Calculated properties

Within r2SCAN+rVV10, sodium metathioborate (NaBS<sub>2</sub>) (space group R-3c, no. 167) is found to have a unit cell volume (hexagonal axes, 72 atoms) of 1431 Å³ and a volume per atom of 19.88 Å³.
MgCdC (space group F-43m) was studied in r2SCAN, where its unit cell volume equals 176.5 Å³ and its number of atoms in the cell equals 12.
ReSmCs2N4 (space group Pc, #7) was studied in r2SCAN, where its unit cell volume (32 atoms) equals 735.7 Å³.
Ti6SnBi (space group Amm2) was studied in r2SCAN, where its unit cell volume equals 293.6 Å³ and its number of atoms in the cell equals 16.
Within r2SCAN+U, FeK<sub>2</sub>O<sub>3</sub> (space group P2<sub>1</sub>/c, no. 14) is found to have a unit cell volume of 368.9 Å³ and a number of atoms in the cell of 24.
Within LDA, ilmenite-type magnesium metastannate (space group R-3, no. 148) is found to have a unit cell volume (hexagonal axes) of 331.5 Å³ and a number of formula units Z of 6.
Within r2SCAN, Cu3Se2 (space group Imma) is found to have a unit cell volume (40 atoms) of 704.4 Å³.
Ga<sub>2</sub>AlIn<sub>3</sub>S<sub>2</sub>Se<sub>4</sub> (space group Cm, no. 8) was studied in SevenNet-l3i5+D3(BJ) (machine-learned potential), where its unit cell volume (Z = 2) equals 623.4 Å³.